Calculated properties

r²SCAN predicts that O4 Rh1 Ta1 (Cmmm, #65) has an energy above hull of 53 meV/atom, a cohesive energy of 6.27 eV/atom, a states at Fermi level of 0.04 per eV per atom, an unenhanced Sommerfeld coefficient of 0.54 mJ/(mol K²), a density of 8.63 g/cm³ and a formation energy with spin-orbit coupling of -2.144 eV/atom.

r²SCAN predicts that Mo2 Ta1 W1 (Imm2, #44) has an energy above hull of 17 meV/atom, a cohesive energy of 6.92 eV/atom, a states at Fermi level of 0.39 per eV per atom, an unenhanced Sommerfeld coefficient of 3.72 mJ/(mol K²), a density of 14.27 g/cm³ and a formation energy with spin-orbit coupling of -0.126 eV/atom.

r²SCAN gives Al1 N1 Nb1 Ti1 (P-6m2, #187) an energy above hull of 105 meV/atom, a cohesive energy of 5.94 eV/atom, a states at Fermi level of 0.42 per eV per atom, an unenhanced Sommerfeld coefficient of 3.96 mJ/(mol K²) and a density of 5.56 g/cm³.

r²SCAN gives YMg4Au5 (P4/mmm) an energy above hull of 28 meV/atom, a cohesive energy of 3.47 eV/atom, a states at Fermi level of 0.36 per eV per atom, an unenhanced Sommerfeld coefficient of 8.4 mJ/(mol K²), a density of 10.46 g/cm³ and a formation energy with spin-orbit coupling of -0.676 eV/atom.

r²SCAN predicts that Fe4 Sn1 V1 (F-43m, #216) has an energy above hull of 90 meV/atom, a cohesive energy of 4.43 eV/atom, a states at Fermi level of 0.53 per eV per atom, an unenhanced Sommerfeld coefficient of 7.56 mJ/(mol K²), a density of 7.82 g/cm³ and a formation energy with spin-orbit coupling of 0.007 eV/atom.

r²SCAN gives Mo5 V5 W2 (C2/m, #12) an energy above hull of 15 meV/atom, a cohesive energy of 5.73 eV/atom, a states at Fermi level of 0.59 per eV per atom, an unenhanced Sommerfeld coefficient of 16.8 mJ/(mol K²), a density of 10.43 g/cm³ and a formation energy with spin-orbit coupling of -0.105 eV/atom.

r²SCAN predicts that Ag4 In7 La3 (C2/m, #12) has an energy above hull of 0.0 meV/atom, a cohesive energy of 3.33 eV/atom, a states at Fermi level of 0.44 per eV per atom, an unenhanced Sommerfeld coefficient of 14.4 mJ/(mol K²) and a density of 7.92 g/cm³.

r²SCAN predicts that Cu3 Ga1 (P6_3/mmc, #194) has an energy above hull of 0.0 meV/atom, a cohesive energy of 3.74 eV/atom, a states at Fermi level of 0.30 per eV per atom, an unenhanced Sommerfeld coefficient of 2.84 mJ/(mol K²) and a density of 8.91 g/cm³.

r²SCAN gives B1 Ir1 Sr1 (Cmce, #64) an energy above hull of 14 meV/atom, a cohesive energy of 5.63 eV/atom, a states at Fermi level of 0.27 per eV per atom, an unenhanced Sommerfeld coefficient of 1.92 mJ/(mol K²), a density of 8.16 g/cm³ and a formation energy with spin-orbit coupling of -0.581 eV/atom.

r2SCAN+rVV10 gives Cs3CeNp3S8 (R-3m) an energy above hull of 4 meV/atom, a cohesive energy of 5.05 eV/atom, a states at Fermi level of 0.55 per eV per atom, an unenhanced Sommerfeld coefficient of 19.5 mJ/(mol K²), a density of 5.24 g/cm³ and a formation energy with spin-orbit coupling of -1.940 eV/atom.

r²SCAN gives Pd6 Th1 Y1 (P4/mmm, #123) an energy above hull of 0.0 meV/atom, a cohesive energy of 5.29 eV/atom, a states at Fermi level of 0.15 per eV per atom, an unenhanced Sommerfeld coefficient of 2.80 mJ/(mol K²), a density of 11.23 g/cm³ and a formation energy with spin-orbit coupling of -0.957 eV/atom.

r2SCAN+U+rVV10 predicts that Br7 Cl1 Mn3 (P3m1, #156) has an energy above hull of 71 meV/atom, a states at Fermi level of 0.63 per eV per atom, an unenhanced Sommerfeld coefficient of 16.3 mJ/(mol K²) and a density of 4.33 g/cm³.